Calculated properties

[r2SCAN] AgGeTeO₆ [C2/c]: elastic constant (C44) = 33.5 GPa, elastic constant (C55) = 26.1 GPa, elastic constant (C66) = 74.0 GPa, elastic constant (C15) = 7.7 GPa, elastic constant (C25) = 0.7 GPa, elastic constant (C35) = 10.5 GPa
[r2SCAN] LaIn₄ [Imma]: elastic constant (C44) = 25.5 GPa, elastic constant (C55) = 23.3 GPa, elastic constant (C66) = 30.8 GPa
[r2SCAN] BaLa2TeO7 [P21/c]: elastic constant (C44) = 45.6 GPa, elastic constant (C55) = 58.7 GPa, elastic constant (C66) = 66.0 GPa, elastic constant (C15) = -10.6 GPa, elastic constant (C25) = -5.8 GPa, elastic constant (C35) = -11.9 GPa
[r2SCAN] Pt₃V₂Se₈ [Pbam]: elastic constant (C44) = 5.1 GPa, elastic constant (C55) = 15.0 GPa, elastic constant (C66) = 34.6 GPa
[r2SCAN] YMgRu [P-62m]: elastic constant (C11) = 126 GPa, elastic constant (C12) = 58.1 GPa, elastic constant (C13) = 73.6 GPa, elastic constant (C33) = 124 GPa, elastic constant (C44) = 54.6 GPa
[r²SCAN+rVV10] C₃₀H₂₂Cl₄CuN₈O₄ [P-1]: elastic constant (C24) = -1.8 GPa, elastic constant (C25) = -1.2 GPa, elastic constant (C26) = -12.9 GPa, elastic constant (C34) = -5.4 GPa, elastic constant (C35) = 7.8 GPa, elastic constant (C36) = -2.6 GPa
[r²SCAN+U] Mn₆O₇F₅ [Cm]: elastic constant (C44) = 59.5 GPa, elastic constant (C55) = 76.0 GPa, elastic constant (C66) = 46.4 GPa, elastic constant (C15) = 38.7 GPa, elastic constant (C25) = 48.5 GPa, elastic constant (C35) = 59.3 GPa
[r2SCAN] Sr₂Mg₃Ir₂ [C2/m]: elastic constant (C46) = 1.8 GPa
[r2SCAN] Ti₆PdN [P-1]: elastic constant (C44) = 68.3 GPa, elastic constant (C55) = 56.9 GPa, elastic constant (C66) = 47.9 GPa, elastic constant (C14) = -1.8 GPa, elastic constant (C15) = 8.6 GPa, elastic constant (C16) = 14.5 GPa
[r²SCAN+rVV10] BTe [R-3m]: elastic constant (C11) = 187 GPa, elastic constant (C12) = 30.4 GPa, elastic constant (C13) = 7.0 GPa, elastic constant (C33) = 31.9 GPa, elastic constant (C44) = 13.2 GPa, elastic constant (C14) = -0.3 GPa
[r2SCAN] silicon dioxide [I-43m]: elastic constant (C11) = 61.9 GPa, elastic constant (C12) = -1.2 GPa, elastic constant (C44) = 19.9 GPa
[r2SCAN] Zr₃Ni₂IrZn₃ [P-62m]: elastic constant (C11) = 232 GPa, elastic constant (C12) = 126 GPa, elastic constant (C13) = 127 GPa, elastic constant (C33) = 158 GPa, elastic constant (C44) = 69.2 GPa
[r2SCAN] La₄Ir₆O₁₉ [I23]: elastic constant (C11) = 262 GPa, elastic constant (C12) = 74.5 GPa, elastic constant (C44) = 48.3 GPa
[r²SCAN+U] tetragonal spinel MnV₂O₄ [I4₁/a]: elastic constant (C11) = 274 GPa, elastic constant (C12) = 122 GPa, elastic constant (C13) = 146 GPa, elastic constant (C33) = 207 GPa, elastic constant (C44) = 74.1 GPa, elastic constant (C66) = 47.5 GPa
[r2SCAN] La₄ZrN₅ [I4]: elastic constant (C16) = 4.5 GPa
[r2SCAN] CeP₅ [P2₁/m]: elastic constant (C11) = 72.6 GPa, elastic constant (C12) = 26.0 GPa, elastic constant (C13) = 30.0 GPa, elastic constant (C22) = 156 GPa, elastic constant (C23) = 22.8 GPa, elastic constant (C33) = 124 GPa